Ni3Co3Te2O16 [Cm] was studied in r2SCAN+U, where its ρλ along the worst axis equals 240 ×10⁻¹⁶ Ω m² and its degree of spin polarization of the current equals 100 %.
VMn₂Zn [P4/mmm] was studied in r2SCAN, where its ρλ along the worst axis equals 16.7 ×10⁻¹⁶ Ω m² and its degree of spin polarization of the current equals 59 %.